DFT results

| Compound | Space group | Functional | Remark | Result |
|---|---|---|---|---|
| LaTiN2 | P4/mmm, no. 123 | DFT-r2SCAN | - | volume of the conventional unit cell (Z = 1) 58.01 Å³ |
| LiEu2Cd | I4/mmm | DFT-r2SCAN | - | volume of the conventional unit cell (Z = 2) 244.7 Å³ |
| CoTe | P63/mmc | SevenNet-0 (machine-learned potential) | - | volume of the conventional unit cell (4 atoms) 70.04 Å³ |
| Ta2As3P | Cm, no. 8 | PET-OMat-S (machine-learned potential) | - | volume of the conventional unit cell (12 atoms) 214.5 Å³ |
| K2PtH4 | I4/mmm, no. 139 | DFT-r2SCAN | - | volume of the conventional unit cell (14 atoms) 253.9 Å³ |
| O3-NaCoO2 | - | WC | - | volume of the conventional unit cell (hexagonal axes, Z = 3) 112.4 Å³ |
| Hf3Zn2In | P4/mmm, no. 123 | r2SCAN-L | - | volume of the conventional unit cell 114.1 Å³; number of atoms in the cell 6; volume per atom 19.01 Å³ |
| demicheleite-(Cl) (BiSCl) | Pnma | PBE+D3 | - | volume of the conventional unit cell 317.6 Å³; number of formula units Z 4; volume per atom 26.47 Å³ |
| RuCoSi4 | P4/mmm, no. 123 | SevenNet-l3i5 (machine-learned potential) | doubtful: it relaxed to a cell whose proportions differ from the given one's by over 8% | volume of the conventional unit cell (6 atoms) 83.13 Å³; volume per atom 13.86 Å³ |
| MoTiC2 | P-6m2, no. 187 | SevenNet-0 (machine-learned potential) | - | volume of the conventional unit cell (Z = 1) 48.72 Å³ |
| Na3PrAc2Te6 | C2/m | r2SCAN+rVV10 | - | volume of the conventional unit cell 847.9 Å³; number of atoms in the cell 24 |
| Mo5TcGe6Si6 | Cmm2, no. 35 | DFT-r2SCAN | - | volume of the conventional unit cell 1073 Å³; number of formula units Z 4 |
| TiNi2Pt | Fm-3m, no. 225 | DFT (LDA) | - | volume of the conventional unit cell 197.7 Å³; number of atoms in the cell 16 |
| Sc6Ni2Ga3Sn | I4mm | DFT-PBEsol | - | volume of the conventional unit cell 428.3 Å³; number of formula units Z 2 |
| Ni2CuSn | Cmcm, no. 63 | MACE-MPA-0 (machine-learned potential) | - | volume of the conventional unit cell (16 atoms) 212.5 Å³ |
| Ta7NbAu4 | I4mm, no. 107 | DFT-HSE06 | - | volume of the conventional unit cell 424.2 Å³; number of atoms in the cell 24 |